## K5ClI4 in Immm
DFT-r2SCAN results
volume of the conventional unit cell: 837.6 Å³
number of formula units Z: 2

## CsAuTe (cesium gold telluride) in Cmcm, #63
BEEF-vdW results
volume of the conventional unit cell (Z = 4): 560.3 Å³

## La-Au compound LaAu in Pm-3m, #221
DFT-PBE results
volume of the conventional unit cell: 54.30 Å³
number of atoms in the cell: 2
volume per atom: 27.15 Å³

## CsGaAl2Sb2Se2 in I-4m2
r²SCAN+rVV10 results
volume of the conventional unit cell (Z = 2): 469.6 Å³

## In3PAs2 in Imm2, #44
r²SCAN+rVV10 results
volume of the conventional unit cell: 326.5 Å³
number of atoms in the cell: 12

## Mn5Co in Cmmm
MEAM (force field) results
volume of the conventional unit cell: 145.3 Å³
number of atoms in the cell: 12

## Cu2InAlSe4 (copper indium aluminum selenide) in I-4, #82
DFT-HSE06 results
volume of the conventional unit cell: 374.1 Å³
number of formula units Z: 2

## Nb-Co-Ag compound Nb2Co3Ag2 in R3m, #160
DFT-r2SCAN results
volume of the conventional unit cell (hexagonal axes): 316.3 Å³
number of atoms in the cell: 21

## TaVGe (tantalum vanadium germanide) in I4/mmm, #139
DFT (LDA) results
volume of the conventional unit cell (Z = 4): 176.8 Å³

## Al6N5Sb in Cm, #8
DFT-PBEsol results
volume of the conventional unit cell (24 atoms): 324.4 Å³
volume per atom: 13.52 Å³

## Ba2TcO4(CN) in Cm, #8
r²SCAN+rVV10 results
volume of the conventional unit cell (Z = 2): 286.2 Å³
volume per atom: 15.90 Å³

## Au2SbSe in R-3m, #166
DFT-r2SCAN results
volume of the conventional unit cell (hexagonal axes): 260.8 Å³
number of formula units Z: 3
volume per atom: 21.73 Å³